Calculated properties

Task: estimate the fully quasi-harmonic phonons in HSE06 (with r2SCAN's k-mesh correction) result for Os2LuSi2 in I4/mmm.
Answer: average linear thermal expansion coefficient at 300 K (HSE06, full QHA) 6.3 ppm/°C